We ran DFT-PBEsol on K2O6BrCl (R3m, rhombohedral) and found that its direction-averaged optical dielectric constant is 2.707, its static refractive index n(0) averaged over directions is 1.645 and its n_e − n_o is -0.139.
When Cu2O (Pn-3m) is measured, the electronic permittivity is 6.46, the thermal conductivity is 0.0558 W/(cm K) (299.6 K, 99.96% pure, large single crystal) and the refractive index is 2.787 (at 589 nm). We ran DFT-PBEsol on Cu2O (Pn-3m) (remark: doubtful) and found that its direction-averaged optical dielectric constant is 9.678, its average lattice thermal conductivity at 300 K is 2.655 W/mK, its κ_l,avg (300 K, no isotope scattering) is 2.682 W/mK and its static refractive index n(0) averaged over directions is 3.111.
When Li3NaI4 (Pm-3m, cubic) is calculated with DFT-PBEsol, the direction-averaged optical dielectric constant is 4.052, the static refractive index n(0) averaged over directions is 2.013 and the n_e − n_o is 0.000.
We ran DFT-PBEsol on BeHg3S4 (P-43m) (remark: doubtful) and found that its direction-averaged optical dielectric constant is 10.31 and its static refractive index n(0) averaged over directions is 3.211.
We ran DFT-PBE on K4ICl3 (Pm-3m) and found that its direction-averaged optical dielectric constant is 2.401, its static refractive index n(0) averaged over directions is 1.550 and its n_e − n_o is 0.000.
When Ba2ZnMoO6 (Fm-3m) is calculated with DFT-PBE, the direction-averaged optical dielectric constant is 5.306, the static refractive index n(0) averaged over directions is 2.303 and the n_e − n_o is 0.000.
When Al3PAsSb (Imm2) is calculated with DFT-PBEsol (remark: doubtful), the direction-averaged optical dielectric constant is 10.28, the average lattice thermal conductivity at 300 K is 26.45 W/mK, the κ_l,avg (300 K, no isotope scattering) is 26.75 W/mK and the static refractive index n(0) averaged over directions is 3.206.
We ran DFT-PBEsol on KCsH2F4 (I422, tetragonal) and found that its direction-averaged optical dielectric constant is 2.040, its static refractive index n(0) averaged over directions is 1.428 and its n_e − n_o is -0.012.
We ran DFT-PBEsol on Ca4S3O (Pm-3m, cubic) and found that its direction-averaged optical dielectric constant is 5.051, its static refractive index n(0) averaged over directions is 2.248 and its n_e − n_o is 0.000.
As measured, unstrained ZrBaO3 (Pm-3m) has an electronic permittivity of 4. When cubic perovskite ZrBaO3 (+1.6% uniaxial strain along [111], other dimensions held) is calculated with DFT-PBEsol, the direction-averaged optical dielectric constant is 4.919.
In experiments on unstrained TiO2 (rutile, P42/mnm), the electronic permittivity is 7.37 (weighted mean over directions) and the refractive index is 2.75 (visible light). We ran DFT-PBEsol on rutile TiO2 (P42/mnm) (-1% uniaxial strain along [100]) and found that its direction-averaged optical dielectric constant is 7.966 and its static refractive index n(0) averaged over directions is 2.822.
When Na6AsPSe8 (P-4, tetragonal) is calculated with DFT-PBEsol (remark: doubtful), the direction-averaged optical dielectric constant is 5.939.